First-principles data

r²SCAN+rVV10 and r²SCAN predicts that TiGeTe4 [Cmc2_1] has a mean electronic permittivity of 16.92. DFT (r2SCAN) gives BaTi2O5 [C2] a shear modulus of 70 GPa and a Young's modulus of 180 GPa. DFT (r2SCAN) predicts that Li4BiGaO6 [C2] has a distance to the next valence band of 0.00 eV. hybrid DFT (HSE06) gives C8H12Li2N2O13 [P2_1/m] a calculated least direct gap of 4.12 eV and a calculated band gap with spin-orbit coupling of 4.08 eV. DFT (r2SCAN) predicts that LaHfNi10 [Pmmm] has a mean Bader charge (La) of 1.43 e, a mean Bader charge (Hf) of 1.81 e and a mean Bader charge (Ni) of -0.32 e. r²SCAN with HSE06 band edges gives the a-HfSiO4/crystalline HfNbN2 interface, with 4.5 interfacial O atoms per nm² (remark: a learned potential made the glass; doubtful) a hole barrier of 4.055 eV. r²SCAN+SOC gives NiRhAs [P4/nmm] (remark: The undoped crystal's own electrons and holes change the coefficient by 10 μV/K or more up to 10²¹ per cm³ at 300 K, up to 10²¹ at 600 K and up to 10²¹ at 900 K, and the second set's often at heavier doping and lower temperature too. Those values, of which some even have their sign reversed, hang on the overlap, and on giving electrons and holes the same relaxation time. r2SCAN can close a real gap. HSE06 gives these bands no gap) a undoped Seebeck coefficient (300 K) of -5 μV/K, a undoped Seebeck coefficient (600 K) of -10 μV/K and a undoped Seebeck coefficient (900 K) of -15 μV/K. PET-OMAD-S (machine-learned potential) predicts that Nb3Ru2Mo2 [R-3m] has an energy of formation of -0.01 eV/atom. DFT (r2SCAN) gives ordered GaAs0.25P0.75 [P-43m] an energy above hull of 6 meV/atom, a cohesive energy of 3.55 eV/atom and a density of 4.45 g/cm³. r²SCAN+U gives MgNiTi2O6 [R3] (at 600 K) a median free path (heat carriers) of 25 nm, a median speed (heat carriers) of 4.4 km/s and a median lifetime (heat carriers) of 4.4 ps. hybrid DFT (HSE06) gives Ti2Rh6B [Fm-3m] a density of states within about 0.4 eV of the Fermi level of 0.411 states/eV per atom. r²SCAN+D3(BJ)+SOC predicts that a Se atom occupying a C lattice site in hexagonal WC (1 in 18) (remark: doubtful: it includes the strain energy of another functional's geometry) has a substitution energy of 3.47 eV. r²SCAN with HSE06 band edges predicts that RuAl on AlGaSb2(001) (remark: this method failed a lab check: a barrier's change between two contacts on one III–V crystal; this method failed a lab check: a barrier's change between two nitrides or other such compounds on Si or Ge) has an electron barrier of 0.59 eV and a hole barrier of 0.26 eV. DFT (r2SCAN) gives the (001) surface of TbOCl [P4/nmm] (ending in Cl over Tb, from the bulk band edges) (remark: 4f levels left out) a surface ionization energy of 7.73 eV. r²SCAN+rVV10 gives Ca2LaInTe4 [P2/m] a colour CIELAB (L*) of 62, a colour CIELAB (a*) of -1, a colour CIELAB (b*) of -4 and a colour CIELAB (C*) of 5. hybrid DFT (HSE06) gives Cr substituting for B in wurtzite BP [P63mc] (1 in 36) (remark: doubtful: it includes the strain energy of another functional's geometry) a substitution energy of 4.25 eV. DFT-PBEsol predicts that ErZrCo2 [Amm2] has a mean distance to the nearest neighbour of 2.510 Å, a lattice constant a of 3.648 Å, a lattice constant b of 3.638 Å, a lattice constant c of 10.16 Å and a shortest distance from Co to another atom of 2.343 Å. DFT (r2SCAN) gives HfZnGe2 [P4/nmm] a resistivity times mean free path along worst axis of 87.8 ×10⁻¹⁶ Ω m². DFT (r2SCAN) predicts that K10Be4O9 [P-1] has a hole mass (at 5° from the normal to the bc plane) of 11 m_e and a hole mass (at 7° from [011]) of 28 m_e. r²SCAN+rVV10 gives GeSeS [P2_1/c] an energy above hull of 7 meV/atom, a cohesive energy of 3.62 eV/atom and a density of 3.95 g/cm³. When GeSeS (β) is measured, the density is 3.6 g/cm³ (after shock compression). r²SCAN+rVV10 gives C9H13ClCuN2O3 [P2_1] a field gradient Vzz (Cu) of -7.54 ×10²¹ V/m², a field gradient's asymmetry (Cu) of 0.63, a quadrupole coupling size (Cu) of 40.1 MHz, a highest NQR line (Cu) of 21.3 MHz, a field gradient Vzz (Cl) of 10.6 ×10²¹ V/m² and a field gradient's asymmetry (Cl) of 0.36. rVV10 gives HfZrTi2V2Ru2 [P-4m2] (on the lattice of HfZrTi2Mn2Ru2) a density of states within about 0.2 eV of the Fermi level of 1.282 states/eV per atom, a spin polarisation near the Fermi level of -19.41 % and a largest spin moment on one atom of 0.974 μB. r²SCAN+U gives GaVO3(0001) surface [P6_3/mmc] (top layer a half layer of GaO, then O) an outer atoms move out from slab middle (Ga) of -0.06 Å and an outer atoms move out from slab middle (O) of 0.71 Å. DFT (r2SCAN) predicts that BaAlH5 [Pna21] has a largest longitudinal e of 0.87 C/m², a largest longitudinal d of 17.4 pC/N, a largest shear d of 19.9 pC/N, a size of hydrostatic d of 3.9 pC/N, a largest longitudinal g of 125 mV m/N and a largest thickness coupling k2 of 8.2 %. DFT (r2SCAN) gives ScCoH3 [Cmcm] an electron mass (along b) of 0.54 m_e, an electron mass (along a) of 0.62 m_e and an electron mass (along c) of 1.2 m_e. DFT (r2SCAN) predicts that AuPO4 [I-4] has a mean electron mass of 3.80 m_e. DFT-PBE predicts that β-LiAl has a lattice constant a of 6.356 Å. In the lab, it shows a = 6.37 Å (δ, cubic). DFT (r2SCAN) predicts that Na2CaPaF8 [I-4m2] has a net moment of 0.08 μB/atom. r²SCAN+U predicts that Fr2KNiF6 [I4/mmm] has a volume of 18.4 Å³/atom. r²SCAN+SOC gives AgNbO(SeO3)2 [Cmcm] (remark: The holes are so heavy that they may hop rather than move in bands, which the calculation assumes) a undoped conductivity over relaxation time (900 K) of 0.00035 ×10¹⁸ per Ω m s. DFT-PBEsol gives CaGa2 [P6/mmm] a shear modulus of 29 GPa and a Young's modulus of 70 GPa. r²SCAN+rVV10 predicts that C10H18N2O6Zn2 [P2_1/c] has an electron mass within layers of 1.3 m_e, an electron density of states mass of 1.6 m_e, an effective density of conduction states at 300 K of 5.1e+19 per cm³, a distance to the next conduction band of 0.00 eV, a hole mass of 2.7 m_e and a hole mass within layers of 2.4 m_e.